Calculated properties

GdPt3 [Pm-3m] was studied in PET-OMat-S (machine-learned potential), where its volume of the conventional unit cell (4 atoms) equals 71.48 Å³ and its volume per atom equals 17.87 Å³.
SnHgCu2STe3 [Cm, no. 8] was studied in HSEsol, where its volume of the conventional unit cell (16 atoms) equals 431.3 Å³ and its volume per atom equals 26.96 Å³.
ordered SnS0.5Te0.5 [P4/mmm, no. 123] was studied in SevenNet-l3i5 (machine-learned potential), where its volume of the conventional unit cell (4 atoms) equals 115.3 Å³ and its volume per atom equals 28.82 Å³.
NaTl-type InNa was studied in r²SCAN, where its volume of the conventional unit cell (16 atoms) equals 392.6 Å³.
Within GGA-PBEsol, MoTa2 [P-3m1, no. 164] is found to have a volume of the conventional unit cell (Z = 1) of 50.40 Å³.
Within r²SCAN, Ta2W [P-3m1, no. 164] is found to have a volume of the conventional unit cell of 51.64 Å³, a number of formula units Z of 1 and a volume per atom of 17.21 Å³.
ZrYAs [P4/nmm, no. 129] was studied in GGA-PBEsol, where its volume of the conventional unit cell equals 129.8 Å³ and its number of atoms in the cell equals 6.
AuTiHf [P4/nmm, no. 129] was studied in r²SCAN, where its volume of the conventional unit cell (Z = 2) equals 112.3 Å³ and its volume per atom equals 18.71 Å³.